Simulation summary

RbBa4O4 (I4/m) (compare: mixture) was studied in PBEsol, where its volume in PBEsol equals 24.36 Å³ per atom, its formation energy in PBEsol equals -2.199 eV per atom and its largest moment on an atom in PBEsol equals 0.00 μB.